Computed values

Fe2Se3V in P21/m, No. 11 was studied in r2SCAN+rVV10 shifted to the HSE06 gap, where its calculated excess of the optical onset over the energy gap equals 0.31 eV, its direct optical absorption onset E_onset at 10 μm⁻¹ equals 0.92 eV, its 589 nm absorption coefficient due to k-conserving transitions equals 35 per μm and its maximum theoretical PV efficiency for a 0.5-micrometer-thick absorber (direct absorption only) equals 14.1 %.
Within r2SCAN shifted to the HSE06 gap, EuF6K2 in Immm, No. 71 is found to have a calculated excess of the optical onset over the energy gap of 0.01 eV, a direct optical absorption onset E_onset at 10 μm⁻¹ of 1.32 eV and a maximum theoretical PV efficiency for a 0.5-micrometer-thick absorber (direct absorption only) of 31.5 %.
Within r2SCAN+U shifted to the HSE06 gap, CrNa3O4 in P21, No. 4 is found to have a calculated excess of the optical onset over the energy gap of 0.10 eV, a direct optical absorption onset E_onset at 10 μm⁻¹ of 2.65 eV, a 589 nm absorption coefficient due to k-conserving transitions of 0.00 per μm and a maximum theoretical PV efficiency for a 0.5-micrometer-thick absorber (direct absorption only) of 4.8 %.
Bi4Cu4S9 in Pnma, No. 62 was studied in r2SCAN shifted to the HSE06 gap + SOC, where its calculated excess of the optical onset over the energy gap equals 0.12 eV, its direct optical absorption onset E_onset at 10 μm⁻¹ equals 1.59 eV, its 589 nm absorption coefficient due to k-conserving transitions equals 29 per μm and its maximum theoretical PV efficiency for a 0.5-micrometer-thick absorber (direct absorption only) equals 29.7 %.
Tl2VBr6 in C2/m was studied in r2SCAN+U+rVV10 shifted to the HSE06 gap, where its calculated excess of the optical onset over the energy gap equals 0.21 eV, its direct optical absorption onset E_onset at 10 μm⁻¹ equals 1.79 eV, its 589 nm absorption coefficient due to k-conserving transitions equals 16 per μm and its maximum theoretical PV efficiency for a 0.5-micrometer-thick absorber (direct absorption only) equals 26.9 %.
Within r2SCAN+rVV10 shifted to the HSE06 gap, AgRbTe3Th in Cmcm, No. 63 is found to have a calculated excess of the optical onset over the energy gap of 0.33 eV, a direct optical absorption onset E_onset at 10 μm⁻¹ of 2.86 eV, a 589 nm absorption coefficient due to k-conserving transitions of 0.89 per μm and a maximum theoretical PV efficiency for a 0.5-micrometer-thick absorber (direct absorption only) of 17.9 %.
Within r2SCAN shifted to the HSE06 gap, FeON in I4/mmm is found to have a calculated excess of the optical onset over the energy gap of 0.29 eV, a direct optical absorption onset E_onset at 10 μm⁻¹ of 1.87 eV and a maximum theoretical PV efficiency for a 0.5-micrometer-thick absorber (direct absorption only) of 22.4 %.
InK3Pb8Rb2 in R-3m, No. 166 was studied in r2SCAN shifted to the HSE06 gap, where its calculated excess of the optical onset over the energy gap equals 0.14 eV, its direct optical absorption onset E_onset at 10 μm⁻¹ equals 0.56 eV, its 589 nm absorption coefficient due to k-conserving transitions equals 60 per μm and its maximum theoretical PV efficiency for a 0.5-micrometer-thick absorber (direct absorption only) equals 2.1 %.
As2PbSe4 in R-3m, No. 166 was studied in r2SCAN+rVV10 shifted to the HSE06 gap, where its calculated excess of the optical onset over the energy gap equals 0.34 eV, its direct optical absorption onset E_onset at 10 μm⁻¹ equals 1.53 eV, its 589 nm absorption coefficient due to k-conserving transitions equals 53 per μm and its maximum theoretical PV efficiency for a 0.5-micrometer-thick absorber (direct absorption only) equals 22.3 %.
Within r2SCAN shifted to the HSE06 gap, Cl2H2SrYb in P4mm, No. 99 is found to have a calculated excess of the optical onset over the energy gap of 0.05 eV, a direct optical absorption onset E_onset at 10 μm⁻¹ of 3.64 eV, a 589 nm absorption coefficient due to k-conserving transitions of 0.00 per μm and a maximum theoretical PV efficiency for a 0.5-micrometer-thick absorber (direct absorption only) of 8.5 %.
Within r2SCAN shifted to the HSE06 gap, H2MoNpO6 in P-1, No. 2 is found to have a calculated excess of the optical onset over the energy gap of 0.00 eV, a direct optical absorption onset E_onset at 10 μm⁻¹ of 2.15 eV, a 589 nm absorption coefficient due to k-conserving transitions of 7.1 per μm and a maximum theoretical PV efficiency for a 0.5-micrometer-thick absorber (direct absorption only) of 22.6 %.
Within r2SCAN+rVV10 shifted to the HSE06 gap, YInS2 in R3m is found to have a calculated excess of the optical onset over the energy gap of 1.06 eV, a direct optical absorption onset E_onset at 10 μm⁻¹ of 2.59 eV, a 589 nm absorption coefficient due to k-conserving transitions of 0.00 per μm and a maximum theoretical PV efficiency for a 0.5-micrometer-thick absorber (direct absorption only) of 6.0 %.
C5H7I3N2 in P-1, No. 2 was studied in r2SCAN+rVV10 shifted to the HSE06 gap, where its calculated excess of the optical onset over the energy gap equals 0.16 eV, its direct optical absorption onset E_onset at 10 μm⁻¹ equals 2.50 eV, its 589 nm absorption coefficient due to k-conserving transitions equals 0.00 per μm and its maximum theoretical PV efficiency for a 0.5-micrometer-thick absorber (direct absorption only) equals 11.6 %.
Within r2SCAN+rVV10 shifted to the HSE06 gap, C15H18N4 in P-1, No. 2 is found to have a calculated excess of the optical onset over the energy gap of 0.03 eV, a direct optical absorption onset E_onset at 10 μm⁻¹ of 2.38 eV, a 589 nm absorption coefficient due to k-conserving transitions of 0.00 per μm and a maximum theoretical PV efficiency for a 0.5-micrometer-thick absorber (direct absorption only) of 14.1 %.
AmCl4Zn in I41/a, No. 88 was studied in r2SCAN+rVV10 shifted to the HSE06 gap, where its calculated excess of the optical onset over the energy gap equals 0.27 eV, its direct optical absorption onset E_onset at 10 μm⁻¹ equals 2.93 eV, its 589 nm absorption coefficient due to k-conserving transitions equals 0.00 per μm and its maximum theoretical PV efficiency for a 0.5-micrometer-thick absorber (direct absorption only) equals 8.4 %.
BiMgPSr2 in Cmc21, No. 36 was studied in r2SCAN+rVV10 shifted to the HSE06 gap, where its calculated excess of the optical onset over the energy gap equals 0.51 eV, its direct optical absorption onset E_onset at 10 μm⁻¹ equals 2.44 eV, its 589 nm absorption coefficient due to k-conserving transitions equals 3.4 per μm and its maximum theoretical PV efficiency for a 0.5-micrometer-thick absorber (direct absorption only) equals 17.6 %.